Calculated properties

We ran r²SCAN+U on Pu3O5N (C2/c, no. 15) and found that its volume is 13.0 A^3/atom. We ran PBEsol+DMFT at 600 K with a fixed double counting on Ni2Pd11InTe4 (nickel palladium indium telluride) (P4/mmm, no. 123) (double counting: fixed, bands: pbesol, kelvin: 600) and found that its magnetic-ion share of the DMFT DOS at the gap edge where that share is smaller (0 if gapless or if a wide band sets the gap) is 0.00 %. When Lu6WBi2 (P-62m) is calculated with DFT-r2SCAN, the shear elastic modulus is 40 GPa and the Young's modulus (Y) is 99 GPa. We ran DFT-r2SCAN on Ga2S2Se (I41md, no. 109) and found that its max. Γ phonon freq. (computed cell) is 394.8 cm⁻¹. When MoO2(HPO4)·H2O (P21/m) is calculated with r²SCAN+rVV10, the principal component of the electric field gradient at the molybdenum site is -8.41 ×10²¹ V/m², the η of the EFG at Mo is 0.86, the magnitude of the Mo quadrupole coupling constant is 4.47 MHz, the Mo NQR frequency ν_NQR (highest line) is 1.21 MHz, the principal component of the electric field gradient at the phosphorus site is -2.22 ×10²¹ V/m² and the η of the EFG at P is 0.77. When γ-Ag3SI is calculated with DFT-r2SCAN, the electron density-of-states effective mass is 0.20 m_0, the effective DOS N_c (T = 300 K) is 2.2e+18 per cm³, the energy offset of the second conduction band from the first is 1.66 eV, the hole effective mass is 1.4 m_0, the hole density-of-states effective mass is 6.1 m_0 and the effective density of states in the valence band at room temperature is 3.8e+20 per cm³. We ran HSE06+D3(BJ) on ErSBr (Pmmn, no. 59) and found that its largest on-site spin moment is 2.958 μB. When Zr2Ru5Si2Sb (P4/mbm, no. 127) is calculated with DFT-r2SCAN, the plasma frequency is 2.51 eV, the √⟨v_F²⟩ is 3.38 ×10⁵ m/s, the λ × ρ_0 is 31.8 ×10⁻¹⁶ Ω m², the smallest principal plasma frequency is 1.58 eV, the highest plasma frequency ω_p in any direction is 3.73 eV and the ρλ along the most favorable axis is 14.8 ×10⁻¹⁶ Ω m². When Sr2Pd15Bi2 intermetallic (R-3m, no. 166) is calculated with DFT-r2SCAN, the average Bader volume of Sr is 17.9 Å^3, the average Bader volume of Pd is 18.0 Å^3 and the average Bader volume of Bi is 21.0 Å^3. We ran DFT (LDA) on MgAlGaSe2Te2 (C2) and found that its directionally averaged hole effective mass (harmonic mean) is 0.293 m_0 and its mixing enthalpy with respect to C2 MgGa2Se2Te2 and C2 MgAl2Se2Te2 is 1.980 meV atom⁻¹. We ran r²SCAN+rVV10 shifted to the HSE06 gap on (Br3)(AsF6) (P-1, no. 2) and found that its lowest photon energy with direct absorption coefficient α_dir ≥ 1 μm⁻¹ is 3.17 eV, its calculated energy difference ΔE (absorption onset minus band gap) is 0.11 eV, its lowest photon energy with direct absorption coefficient α_dir ≥ 10 μm⁻¹ is 3.82 eV, its α_direct at λ = 589 nm is 0.00 per μm and its η_max of an ideal 0.5 μm thick solar cell (direct transitions only) is 2.5 %. When an isolated Ni impurity in SrRuO3 (strontium ruthenium oxide) (I4/mcm, no. 140) is calculated with DFT-r2SCAN (remark: it replaces Ru), the solution energy at the solubility limit is -0.04 eV, the misfit volume ΔV is -1.2 Å³ per solute atom and the solute magnetic moment is 1.6 μB.